First-principles data

crystal & symmetry & functional & polar well depth [meV atom⁻¹] & polarisation reversal barrier [meV atom⁻¹] \\
\hline
Sr2Bi2ZnTi3O12 & R3, no. 146 & r2SCAN, an upper bound & 38.9 & 38.9 \\